First-principles data

In2BP2As (I-4m2, tetragonal)
functional: PET-OMAD-S (machine-learned potential)
volume of the unit cell: 249.0 Å³
number of formula units Z: 2

Co2AlGa (Fm-3m)
functional: r2SCAN meta-GGA
unit cell volume (16 atoms): 181.8 Å³

full-Heusler VMn2Al
functional: DFT (PBEsol)
remark: doubtful
volume of the conventional unit cell (16 atoms): 189.2 Å³

Pb2HfSnO6 (R3m, rhombohedral)
functional: DFT (PBE)
cell volume (hexagonal axes): 435.0 Å³
number of formula units Z: 3
volume per atom: 14.50 Å³

Nb3W3Mo2 (Cmm2, orthorhombic)
functional: DFT (PBEsol)
volume of the unit cell (Z = 2): 258.5 Å³
volume per atom: 16.15 Å³

Zr2BS (R-3m)
functional: r2SCAN meta-GGA
unit-cell volume (hexagonal axes): 197.8 Å³
number of formula units Z: 3

TiCrH4 (I41/amd, tetragonal)
functional: r2SCAN meta-GGA
volume of the conventional unit cell: 164.9 Å³
number of formula units Z: 4

Y3Te2S2 (C2/m)
functional: r²SCAN+rVV10
unit cell volume: 386.4 Å³
number of atoms in the cell: 14

KCe2FeO6 (R-3, rhombohedral)
functional: CHGNet 0.3.0+D3(BJ) (machine-learned potential)
unit cell volume (hexagonal axes): 465.4 Å³
number of atoms in the cell: 30
volume per atom: 15.51 Å³

LaHf3 (P-6m2, hexagonal)
functional: r²SCAN+SOC
volume of the conventional unit cell: 99.47 Å³
number of formula units Z: 1
volume per atom: 24.87 Å³

ScCr3W2 (Cm, monoclinic)
functional: r2SCAN meta-GGA
unit cell volume: 171.3 Å³
number of formula units Z: 2

COS (R3m, rhombohedral)
functional: r²SCAN+D3(BJ)
unit-cell volume (hexagonal axes): 187.4 Å³
number of formula units Z: 3

Sr2TiSnO6 (I4/m, tetragonal)
functional: AM05
volume of the conventional unit cell (20 atoms): 252.1 Å³

RhZnAl4 (I41/amd, tetragonal)
functional: r²SCAN+rVV10
unit cell volume: 404.4 Å³
number of formula units Z: 4

Co2Pt2Ni3 (Cm, monoclinic)
functional: r2SCAN meta-GGA
volume of the unit cell: 170.1 Å³
number of atoms in the cell: 14

La2MnCoSi6 (Amm2, orthorhombic)
functional: DFT (PBEsol)
cell volume (20 atoms): 333.3 Å³
volume per atom: 16.67 Å³

Ba4P2I (R-3m, rhombohedral)
functional: optB86b-vdW
unit cell volume (hexagonal axes): 908.7 Å³
number of atoms in the cell: 21
volume per atom: 43.27 Å³

LiPuGa4 (P-6m2, hexagonal)
functional: r²SCAN+rVV10
conventional cell volume (6 atoms): 111.2 Å³
volume per atom: 18.53 Å³

Hf2Ta2Se7Te (Pm)
functional: rev-vdW-DF2
cell volume V: 286.6 Å³
number of atoms in the cell: 12
volume per atom: 23.88 Å³

Hf2Cd (I4/mmm, tetragonal)
functional: rVV10
volume of the conventional unit cell (Z = 2): 132.7 Å³
volume per atom: 22.11 Å³

W4PtC3 (P-6m2, hexagonal)
functional: r2SCAN meta-GGA
unit cell volume: 93.84 Å³
number of formula units Z: 1

ZrVZn (Pmma, orthorhombic)
functional: r2SCAN meta-GGA
cell volume V: 401.5 Å³
number of atoms in the cell: 24

BaIn2P2 (P63/mmc, hexagonal)
functional: RPBE
unit cell volume (10 atoms): 299.2 Å³

ZrTi2Ni4Ge4 (Imm2, orthorhombic)
functional: MACE-MPA-0 (machine-learned potential)
unit-cell volume (22 atoms): 317.7 Å³
volume per atom: 14.44 Å³